[WC] SnMgCs₂Se₄ (space group I-42m, no. 121): cell volume (16 atoms) = 510.0 Å³
[MACE-MPA-0 (machine-learned potential)] Zn₂Mg (space group C2/m, no. 12): unit cell volume (12 atoms) = 202.1 Å³
[r2SCAN+rVV10] CrHo₂O₂S₄ (space group P2₁/c, no. 14): unit cell volume = 1161 Å³, number of atoms in the cell = 72
[DFT-r2SCAN] Sn₄NiCu (space group R-3m, no. 166): volume of the unit cell (hexagonal axes) = 378.8 Å³, number of formula units Z = 3, volume per atom = 21.04 Å³
[rMS-RPBEl] AsTe₂ (space group P-3m1, no. 164): cell volume V = 82.32 Å³, number of atoms in the cell = 3
[DFT-PBE] Cd₃Nb (space group Pm-3m, no. 221): unit cell volume = 79.39 Å³, number of atoms in the cell = 4, volume per atom = 19.85 Å³
[PET-MAD-S 1.6 (machine-learned potential)] CaWO4 (space group I41/a): volume of the unit cell = 312.6 Å³, number of atoms in the cell = 24
[optB86b-vdW] SnSe₃ (space group P2₁/m, no. 11): unit cell volume = 220.2 Å³, number of formula units Z = 2, volume per atom = 27.53 Å³